Simulation summary

Formula & Functional & DOS within ~0.2 eV of E_F [states/eV per atom] & Mean Fermi speed [10⁵ m/s] \\
\hline
beta-La & PBE & 1.803 & 4.488 \\